Simulation summary

## Sc8Fe2Ga (C2/m)
r²SCAN results
per-atom electron population of the occupied Sc(3d) states: 1.9
barycentre of the filled part of the Sc 3d band referenced to the Fermi energy: -1.40 eV
per-atom electron population of the occupied Fe(3d) states: 6.9
barycentre of the filled part of the Fe 3d band referenced to the Fermi energy: -2.02 eV
per-atom electron population of the occupied Ga(4s) states: 1.3
barycentre of the filled part of the Ga 4s band referenced to the Fermi energy: -6.32 eV

## Y3SiN (Cmcm, no. 63)
r²SCAN results
per-atom electron population of the occupied Y(4d) states: 1.9
barycentre of the filled part of the Y 4d band referenced to the Fermi energy: -2.18 eV
per-atom electron population of the occupied Si(3p) states: 3.1
barycentre of the filled part of the Si 3p band referenced to the Fermi energy: -2.17 eV
per-atom electron population of the occupied N(2p) states: 4.1
barycentre of the filled part of the N 2p band referenced to the Fermi energy: -3.55 eV

## TlCrO4Br (C2/m, no. 12)
r²SCAN results
per-atom electron population of the occupied Tl(6s) states: 0.8
DOS-weighted average of E − E_VBM over occupied Tl 6s states: -5.85 eV
per-atom electron population of the occupied Tl(6p) states: 0.7
DOS-weighted average of E − E_VBM over occupied Tl 6p states: -3.41 eV
per-atom electron population of the occupied Cr(3d) states: 3.9
DOS-weighted average of E − E_VBM over occupied Cr 3d states: -3.90 eV

## Sc2Pd3In (P-3m1, no. 164)
r²SCAN results
per-atom electron population of the occupied In(5p) states: 2.5
barycentre of the filled part of the In 5p band referenced to the Fermi energy: -2.94 eV

## AgCuBr6 (P-1)
r²SCAN+rVV10 results
per-atom electron population of the occupied Ag(4d) states: 9.6
DOS-weighted average of E − E_VBM over occupied Ag 4d states: -3.65 eV
per-atom electron population of the occupied Cu(3d) states: 9.5
DOS-weighted average of E − E_VBM over occupied Cu 3d states: -2.43 eV
per-atom electron population of the occupied Br(4p) states: 5.2
DOS-weighted average of E − E_VBM over occupied Br 4p states: -2.64 eV

## AgZnAl (Imm2, no. 44)
r²SCAN results
per-atom electron population of the occupied Ag(4d) states: 9.8
barycentre of the filled part of the Ag 4d band referenced to the Fermi energy: -5.92 eV
per-atom electron population of the occupied Zn(3d) states: 10
barycentre of the filled part of the Zn 3d band referenced to the Fermi energy: -8.00 eV
per-atom electron population of the occupied Al(3p) states: 2.8
barycentre of the filled part of the Al 3p band referenced to the Fermi energy: -4.05 eV

## HfZrTiNi4As4 (Pm, no. 6)
r²SCAN results
per-atom electron population of the occupied Hf(5d) states: 3.2
barycentre of the filled part of the Hf 5d band referenced to the Fermi energy: -3.31 eV
per-atom electron population of the occupied Zr(4d) states: 3.2
barycentre of the filled part of the Zr 4d band referenced to the Fermi energy: -3.12 eV
per-atom electron population of the occupied Ti(3d) states: 3.0
barycentre of the filled part of the Ti 3d band referenced to the Fermi energy: -2.37 eV

## Rb3PrBi2Se6 (C2/m, no. 12)
r²SCAN+rVV10 results
per-atom electron population of the occupied Se(4p) states: 4.8
DOS-weighted average of E − E_VBM over occupied Se 4p states: -1.36 eV

## YPt4 (Imma, no. 74)
r²SCAN results
per-atom electron population of the occupied Y(4d) states: 2.1
barycentre of the filled part of the Y 4d band referenced to the Fermi energy: -3.29 eV
per-atom electron population of the occupied Pt(5d) states: 9.0
barycentre of the filled part of the Pt 5d band referenced to the Fermi energy: -3.15 eV

## Ti4W2Al3C3 (C2/c, no. 15)
r²SCAN results
per-atom electron population of the occupied C(2p) states: 3.3
barycentre of the filled part of the C 2p band referenced to the Fermi energy: -4.59 eV

## IrZnBi (I4/mmm, no. 139)
r²SCAN results
per-atom electron population of the occupied Bi(6p) states: 3.2
barycentre of the filled part of the Bi 6p band referenced to the Fermi energy: -3.86 eV

## Tl3PaPu3Se8 (R-3m)
r²SCAN+rVV10 results
per-atom electron population of the occupied Pu(6d) states: 2.0
per-atom electron population of the occupied Pu(5f) states: 5.3
DOS-weighted average of E − E_VBM over occupied Pu 5f states: -1.15 eV
per-atom electron population of the occupied Se(4p) states: 4.4
DOS-weighted average of E − E_VBM over occupied Se 4p states: -3.05 eV

## TaRuAs (Pnma, no. 62)
r²SCAN results
per-atom electron population of the occupied As(4p) states: 3.5
barycentre of the filled part of the As 4p band referenced to the Fermi energy: -5.73 eV

## PdIn2 (Fddd, no. 70)
r²SCAN results
per-atom electron population of the occupied Pd(4d) states: 9.3
barycentre of the filled part of the Pd 4d band referenced to the Fermi energy: -3.48 eV
per-atom electron population of the occupied In(5s) states: 1.2
barycentre of the filled part of the In 5s band referenced to the Fermi energy: -5.31 eV
per-atom electron population of the occupied In(5p) states: 1.9
barycentre of the filled part of the In 5p band referenced to the Fermi energy: -3.57 eV

## La2RhIn (Cmcm)
r²SCAN results
per-atom electron population of the occupied In(5s) states: 1.2
barycentre of the filled part of the In 5s band referenced to the Fermi energy: -5.30 eV
per-atom electron population of the occupied In(5p) states: 2.0
barycentre of the filled part of the In 5p band referenced to the Fermi energy: -1.54 eV

## La3Ga5Al6 (Pmmn, no. 59)
r²SCAN results
per-atom electron population of the occupied La(5d) states: 2.3
barycentre of the filled part of the La 5d band referenced to the Fermi energy: -2.38 eV
per-atom electron population of the occupied La(4f) states: 0.2
barycentre of the filled part of the La 4f band referenced to the Fermi energy: -1.55 eV
per-atom electron population of the occupied Ga(4s) states: 1.1
barycentre of the filled part of the Ga 4s band referenced to the Fermi energy: -6.68 eV

## Cs2NaInAt6 (Fm-3m, no. 225)
r²SCAN+rVV10 results
per-atom electron population of the occupied Cs(5p) states: 6.0
DOS-weighted average of E − E_VBM over occupied Cs 5p states: -7.95 eV
per-atom electron population of the occupied In(5s) states: 1.1
DOS-weighted average of E − E_VBM over occupied In 5s states: -5.43 eV
per-atom electron population of the occupied In(5p) states: 1.7
DOS-weighted average of E − E_VBM over occupied In 5p states: -5.13 eV

## C7H7N13O7 (P-1, no. 2)
r²SCAN+rVV10 results
per-atom electron population of the occupied N(2p) states: 3.0
DOS-weighted average of E − E_VBM over occupied N 2p states: -5.38 eV

## Sr5In2 (Ibam, no. 72)
r²SCAN results
per-atom electron population of the occupied In(5s) states: 1.6
barycentre of the filled part of the In 5s band referenced to the Fermi energy: -4.95 eV
per-atom electron population of the occupied In(5p) states: 3.8
barycentre of the filled part of the In 5p band referenced to the Fermi energy: -0.79 eV

## Mg2Rh5InSi2 (P4/mbm, no. 127)
r²SCAN results
per-atom electron population of the occupied Si(3p) states: 2.8
barycentre of the filled part of the Si 3p band referenced to the Fermi energy: -4.63 eV

## BiVSbO6 (C2/c, no. 15)
r²SCAN+U results
per-atom electron population of the occupied Sb(5s) states: 0.7
DOS-weighted average of E − E_VBM over occupied Sb 5s states: -9.02 eV
per-atom electron population of the occupied Sb(5p) states: 1.0
DOS-weighted average of E − E_VBM over occupied Sb 5p states: -5.99 eV
per-atom electron population of the occupied O(2p) states: 5.0
DOS-weighted average of E − E_VBM over occupied O 2p states: -3.92 eV

## TaRhGe (Pnma, no. 62)
r²SCAN results
per-atom electron population of the occupied Ge(4p) states: 3.0
barycentre of the filled part of the Ge 4p band referenced to the Fermi energy: -4.33 eV

## Sc2PdGe (P21/m, no. 11)
r²SCAN results
per-atom electron population of the occupied Sc(3d) states: 1.7
barycentre of the filled part of the Sc 3d band referenced to the Fermi energy: -2.12 eV
per-atom electron population of the occupied Pd(4d) states: 9.2
barycentre of the filled part of the Pd 4d band referenced to the Fermi energy: -3.81 eV
per-atom electron population of the occupied Ge(4s) states: 1.5
barycentre of the filled part of the Ge 4s band referenced to the Fermi energy: -8.79 eV

## L21 Pd2TiIn
r²SCAN results
per-atom electron population of the occupied In(5p) states: 2.5
barycentre of the filled part of the In 5p band referenced to the Fermi energy: -3.22 eV